First-principles data

hexagonal TiAg$_{2}$Ga (P6$_{3}$/mmc)
functional: r²SCAN+SOC
cell volume V: 138.0 Å³
number of formula units Z: 2

monoclinic SbO$_{2}$F (P2$_{1}$/c)
functional: r2SCAN meta-GGA
cell volume V (16 atoms): 200.2 Å³

CaH₂Pt (R-3m)
functional: PET-MAD-S 1.6 (machine-learned potential)
cell volume V (hexagonal axes): 168.8 Å³
number of atoms in the cell: 12

rhombohedral CdZn$_{2}$TeO$_{6}$ (R3)
functional: r2SCAN meta-GGA
cell volume V (hexagonal axes, Z = 3): 338.4 Å³

La3TiO6 (P-62m)
functional: r2SCAN meta-GGA
cell volume V (Z = 1): 202.3 Å³

tetragonal Na$_{2}$SeCl$_{2}$Br$_{4}$ (I4/m)
functional: r²SCAN0
cell volume V (Z = 2): 499.3 Å³

RaCaScPO6 (F-43m)
functional: LAK
cell volume V (Z = 4): 477.5 Å³

monoclinic In$_{2}$Sn$_{3}$S$_{7}$ (P2$_{1}$/m)
functional: r²SCAN+rVV10
cell volume V: 542.4 Å³
number of atoms in the cell: 24

FePdCu2 (P4mm)
functional: MACE-MPA-0 (machine-learned potential)
cell volume V (4 atoms): 51.99 Å³

triclinic Ca$_{2}$Ni$_{5}$O$_{12}$ (P$\bar{1}$)
functional: r²SCAN+U
cell volume V (19 atoms): 213.8 Å³

tetragonal Sr$_{4}$CaSi$_{3}$ (I4/mcm)
functional: r2SCAN meta-GGA
cell volume V (Z = 4): 1003 Å³
volume per atom: 31.35 Å³

rhombohedral YOF (R-3m)
functional: r2SCAN meta-GGA
cell volume V (hexagonal axes): 236.2 Å³
number of atoms in the cell: 18

orthorhombic Sc$_{2}$NiSn$_{6}$ (Cmmm)
functional: r2SCAN meta-GGA
cell volume V: 403.2 Å³
number of formula units Z: 2

tetragonal Nb$_{2}$VCN$_{2}$ (I4/mmm)
functional: PBE+rVV10L
cell volume V: 124.5 Å³
number of formula units Z: 2
volume per atom: 10.38 Å³

HfTiW (Imma)
functional: r2SCAN meta-GGA
cell volume V: 219.1 Å³
number of atoms in the cell: 12

layered perovskite Sr2MoO4 (I4/mmm)
functional: DFT (PBE)
cell volume V: 203.2 Å³
number of formula units Z: 2

triclinic C$_{12}$H$_{12}$BIN$_{2}$O$_{3}$ (P$\bar{1}$)
functional: r²SCAN+rVV10
cell volume V (Z = 2): 638.0 Å³

orthorhombic TiGeO$_{4}$ (Pnc2)
functional: rigid-ion Morse (force field)
cell volume V (12 atoms): 118.5 Å³

monoclinic RbB$_{2}$F$_{7}$ (C2)
functional: r2SCAN meta-GGA
cell volume V (Z = 2): 318.4 Å³
volume per atom: 15.92 Å³

Mo2GeSi3 (Amm2)
functional: WC
cell volume V (12 atoms): 165.1 Å³

AuPb3 (I-42m)
functional: DFT (PBEsol)
cell volume V: 848.9 Å³
number of atoms in the cell: 32

CuPt-ordered InAlP$_{2}$
functional: GFN1-xTB (tight binding)
cell volume V (hexagonal axes): 285.5 Å³
number of formula units Z: 3

WTiO4 (P-421m)
functional: PET-OMat-S (machine-learned potential)
remark: doubtful: it relaxed to a cell whose proportions differ from the given one's by over 8%
cell volume V: 138.8 Å³
number of atoms in the cell: 12

fcc Rh
functional: MACE-MPA-0 (machine-learned potential)
cell volume V (4 atoms): 56.60 Å³
volume per atom: 14.15 Å³

Mg3NbIr4 (I4/mmm)
functional: r²SCAN+SOC
cell volume V (Z = 4): 482.2 Å³

hexagonal Mn$_{3}$SnGe$_{2}$ (P6/mmm)
functional: DFT-LDA
cell volume V (Z = 1): 89.17 Å³

orthorhombic Ga$_{2}$B$_{3}$N$_{4}$P (Imm2)
functional: DFT (PBE)
cell volume V (Z = 2): 185.3 Å³
volume per atom: 9.265 Å³

AgBr2 (C2/m)
functional: r²SCAN+rVV10
cell volume V: 163.3 Å³
number of formula units Z: 2
volume per atom: 27.21 Å³

monoclinic HfWZr$_{2}$Si$_{4}$ (Pm)
functional: PET-OMat-S (machine-learned potential)
cell volume V: 132.7 Å³
number of atoms in the cell: 8

orthorhombic Ag$_{5}$Al$_{7}$ (Amm2)
functional: r2SCAN meta-GGA
cell volume V: 393.6 Å³
number of atoms in the cell: 24
volume per atom: 16.40 Å³

InTiO3 (Pm-3m)
functional: revPBE
cell volume V (5 atoms): 61.16 Å³

Zn3TeS2 (Imm2)
functional: r2SCAN meta-GGA
cell volume V (12 atoms): 267.4 Å³